DFT results

| crystal | symmetry | functional | result |
|---|---|---|---|
| monoclinic W4FeB4 | C2/m | r²SCAN | unit cell volume 185.9 Å³; number of atoms in the cell 18; volume per atom 10.33 Å³ |
| trigonal Al3C2 | P-3m1 | r²SCAN | conventional cell volume 958.4 Å³; number of formula units Z 16; volume per atom 11.98 Å³ |
| orthorhombic Mn2CoGe2 | Pmma | r²SCAN | volume of the conventional unit cell 143.2 Å³; number of atoms in the cell 10; volume per atom 14.32 Å³ |
| trigonal HgZnSe2 | P3221 | HSE06+D3 | cell volume (12 atoms) 270.2 Å³ |
| tetragonal Sr2Zn | I4/mmm | HSE | conventional cell volume 233.0 Å³; number of formula units Z 2; volume per atom 38.84 Å³ |
| trigonal InAlPBi | P3m1 | AM05 | volume of the unit cell (Z = 1) 114.8 Å³ |
| Sn3Ge5 | P3m1 | GFN1-xTB (tight binding) | volume of the conventional unit cell (8 atoms) 218.9 Å³ |
| tetragonal YScCr2O8 | I-4m2 | PET-OMat-S (machine-learned potential) | conventional cell volume 306.4 Å³; number of formula units Z 2 |
| cubic MgLu3O | Pm-3m | SCAN+rVV10 | conventional cell volume 100.3 Å³; number of atoms in the cell 5 |
| Li2SnGeS4 | I-42m | GGA-PBEsol | unit cell volume 315.0 Å³; number of formula units Z 2 |
| monoclinic Sr2AsCl | C2/c | r²SCAN | conventional cell volume (Z = 8) 995.5 Å³; volume per atom 31.11 Å³ |
| LuTa3O9 | Pmc21 | r²SCAN | unit cell volume 671.8 Å³; number of formula units Z 4; volume per atom 12.92 Å³ |